DFT results

We ran r²SCAN on the (10-11) surface of Li5In4 [P-3m1] (ending in Li over In, Li and In) and found that its surface energy is 0.75 J/m².
We ran LDA on the Nb$_{5}$C$_{2}$ (001) surface [C2/c] and found that its surface energy is 2.78 J/m².
When the (111) surface of MgAl6SiAs8 [P-42m] is calculated with r²SCAN (remark: may be polar), the surface energy is 0.94 J/m².
When the Ca$_{4}$PBr$_{5}$ (010) surface [C2/m] (4.2 Å thick) is calculated with PBEsol, the surface energy is 0.41 J/m².
We ran MACE-MPA-0 (machine-learned potential) on the KZnP (11-20) surface [P6$_{3}$/mmc] (8.1 Å thick) and found that its surface energy is 0.51 J/m².
We ran r²SCAN on the Ti$_{2}$In$_{2}$N (10-11) surface [R-3m] (terminated by a half layer of N over Ti) and found that its surface energy is 1.31 J/m².
When the BeAl$_{2}$S$_{4}$ (103) surface [I-42m] is calculated with r²SCAN, the surface energy is 0.62 J/m².
We ran PBEsol on the quadruple perovskite CaCu$_{3}$Ru$_{4}$O$_{12}$ (310) surface and found that its surface energy is 1.45 J/m².
We ran HISS on the Sr$_{2}$Ag$_{2}$Ga (100) surface [C2/c] (5.0 Å thick) (remark: doubtful: it includes the strain energy of another functional's geometry) and found that its surface energy is 0.55 J/m².
We ran r²SCAN on the Ca$_{6}$Al$_{7}$O$_{16}$ (110) surface [I-43d] and found that its surface energy is 1.24 J/m².
When the (100) surface of Ga3AlSb4 [P-43m] (ending in half a plane of Ga over 2 Sb) is calculated with r²SCAN+rVV10, the surface energy is 0.86 J/m².
We ran PBEsol on the Rh$_{3}$Co$_{4}$ (11-20) surface [R-3m] (3.9 Å thick) and found that its surface energy is 2.69 J/m².
We ran r²SCAN on the SrPd$_{2}$Al$_{9}$ (101) surface [I4$_{1}$/amd] (terminated by a half layer of Pd over 2 Al) and found that its surface energy is 0.90 J/m².
When the Li$_{2}$Sc$_{3}$Pt$_{3}$ (11-20) surface [P6$_{3}$/mcm] is calculated with r²SCAN, the surface energy is 1.14 J/m².
When the Pd$_{5}$TlAs (101) surface [P4/mmm] (terminated by a half layer of Pd over Pd and Pd) is calculated with r²SCAN, the surface energy is 1.26 J/m².
We ran r²SCAN+rVV10 on the LiSn$_{2}$O$_{3}$(OH)$_{3}$ (110) surface [Pmn2$_{1}$] and found that its surface energy is 1.04 J/m².